Q: What does PBEsol+DMFT give for TiV3 in Fm-3m?
A: The γ is 28.124 mJ/(mol K²).
Experimentally, V0.75Ti0.25 (alloy, bcc, Im-3m) has a Sommerfeld coefficient of 10.6 mJ/(mol K²) (normal state).

Q: What does PBEsol+DMFT give for Ti2AgPdGa2 in P-6m2?
A: The γ is 14.256 mJ/(mol K²).

Q: What does PBEsol+DMFT give for W3Mo in Cmmm?
A: The γ is 4.732 mJ/(mol K²).

Q: What does PBEsol+DMFT give for NiAg2Cu4 in R3m?
A: The γ is 11.235 mJ/(mol K²).

Q: What does PBEsol+DMFT give for La2Ni2SnSiAs2 in P4mm?
A: The γ is 13.104 mJ/(mol K²).

Q: What does PBEsol+DMFT give for NbMn8Ni3 in P3m1?
A: The γ is 70.18 mJ/(mol K²).

Q: What does PBEsol+DMFT give for TiNiCuAl in P-6m2 (constrained to the ZrNiCuAl lattice)?
A: The γ is 11.372 mJ/(mol K²).

Q: What does PBEsol+DMFT give for TiAg5 in Cmmm?
A: The γ is 27.510 mJ/(mol K²).

Task: estimate the PBEsol+DMFT result for a NiAl2(100) slab in Immm (4.7 Å thick film).
Answer: γ 1.788 mJ/(mol K²)

Q: What does PBEsol+DMFT give for Ni2Si3 in P63/mmc?
A: The γ is 3.295 mJ/(mol K²).

Q: What does PBEsol+DMFT give for the (10-10) surface of Zr3Rh2NiGa3 in P-62m (6.2 Å film)?
A: The γ is 30.321 mJ/(mol K²).

Q: What does PBEsol+DMFT give for Zr3Nb3Ir2 in Pmm2?
A: The γ is 14.088 mJ/(mol K²).

Q: What does PBEsol+DMFT give for Ru3Cu4Co in Amm2 (on the lattice of Ru3Rh4Co)?
A: The γ is 61.000 mJ/(mol K²).

Q: What does PBEsol+DMFT give for a HfTi2Al4(101) slab in I4/mmm (4.1 Å thick film)?
A: The γ is 56.826 mJ/(mol K²).

Q: What does PBEsol+DMFT give for Mn2Co2HfZrSi4 in C222?
A: The γ is 19.45 mJ/(mol K²).

Task: estimate the PBEsol+DMFT result for a TaFe(110) slab in Pm-3m (6.4 Å thick film).
Answer: γ 5.332 mJ/(mol K²)